## ZrSnF6 (space group P2/c), interstitial F, in the growth that favours it most
r²SCAN+rVV10 with HSE06 band edges results
formation energy with Fermi level in mid gap: 1.06 eV

## Cd7ZnTe8 (space group F-43m), interstitial Cd, in the growth that favours it most
r²SCAN+rVV10 with HSE06 band edges results
remark: further charges may be stable
formation energy with Fermi level in mid gap: 1.06 eV